DFT results

According to PBE, tantalum vanadium sulfide (TaVS5) (I4mm) has a unit cell volume of 446.5 Å³ and a number of atoms in the cell of 14. At the LDA level, Hg2TiSe4 (I-4) shows a volume of the unit cell (Z = 2) of 355.1 Å³. According to PET-OMat-S (machine-learned potential), iron silicide (Fe3Si) (Pm-3m) has a unit cell volume of 45.62 Å³ and a number of atoms in the cell of 4. According to PBE, La2IrAgSb2 (R3m) has a volume of the unit cell (hexagonal axes) of 503.7 Å³ and a number of atoms in the cell of 18.